First-principles data

Al1 Fe1 Ir1 V1 (space group F-43m, no. 216)
functional: r2SCAN
shortest Fe–Al bond length: 2.57 Å
shortest V–Ir bond length: 2.57 Å

Ge12 Pt4 U1 (space group Im-3, no. 204)
functional: r2SCAN
shortest Pt–Ge bond length: 2.49 Å
shortest U–Ge bond length: 3.31 Å

As1 Ge1 N1 Sr2 (space group P21/m, no. 11)
functional: r2SCAN
shortest Ge–N bond length: 1.85 Å
shortest Sr–N bond length: 2.45 Å
shortest Ge–As bond length: 2.61 Å

CrNb3Te6 (space group P6322)
functional: r²SCAN+rVV10
shortest Cr–Te bond length: 2.74 Å
shortest Nb–Te bond length: 2.79 Å

Co1 Fe1 Pt1 V1 (space group Pmmm, no. 47)
functional: r2SCAN
shortest Fe–Pt bond length: 2.62 Å
shortest V–Co bond length: 2.62 Å

Li2AgPuCl8 (space group P-1)
functional: r²SCAN+U
shortest Li–Cl bond length: 2.45 Å
shortest Ag–Cl bond length: 2.48 Å
shortest Pu–Cl bond length: 2.59 Å

Cu2 Hf1 Sc3 (space group P4mm, no. 99)
functional: r2SCAN
shortest Sc–Cu bond length: 2.78 Å
shortest Hf–Cu bond length: 2.80 Å

Rb2Ag3PaBr12 (space group R-3m)
functional: r²SCAN+rVV10
shortest Ag–Br bond length: 2.60 Å
shortest Pa–Br bond length: 2.71 Å
shortest Rb–Br bond length: 3.54 Å

Na2Hf(OH)6 (space group R-3)
functional: r²SCAN+rVV10
shortest O–H bond length: 0.96 Å
shortest Hf–O bond length: 2.09 Å
shortest Na–O bond length: 2.38 Å

Li3Mg2PuO6 (space group C2/m)
functional: r2SCAN
shortest Li–O bond length: 2.07 Å
shortest Mg–O bond length: 2.09 Å
shortest Pu–O bond length: 2.09 Å

Au1 Pd2 Sn4 (space group R-3m, no. 166)
functional: r2SCAN
shortest Pd–Sn bond length: 2.70 Å
shortest Pd–Au bond length: 2.78 Å

C5H17N2NaO11P2 (space group P-1, no. 2)
functional: r²SCAN+rVV10
shortest O–H bond length: 0.97 Å
shortest N–H bond length: 1.04 Å
shortest C–H bond length: 1.08 Å
distance between nearest carbon atoms: 1.37 Å
shortest C–O bond length: 1.42 Å
shortest P–O bond length: 1.50 Å